Computed values

With DFT-r2SCAN, we obtain for rhombohedral ThRhH<sub>6</sub> (R-3m) a unit cell volume (hexagonal axes) of 215.8 Å³ and a number of atoms in the cell of 24. Calculations on rhombohedral Ca<sub>2</sub>ZrPbO<sub>6</sub> (R3) with WC yield a unit cell volume (hexagonal axes) of 413.6 Å³ and a number of atoms in the cell of 30.